B2AsP (I-42d)
functional: derived from HSE06 and from an estimate of the branch point (r²SCAN+rVV10)
shifted CNL position E<sub>CNL</sub> − E<sub>V</sub>: 0.298 eV

BaCdAsF (P4/nmm)
functional: derived from HSE06 and from an estimate of the branch point (r²SCAN+rVV10)
shifted CNL position E<sub>CNL</sub> − E<sub>V</sub>: 0.097 eV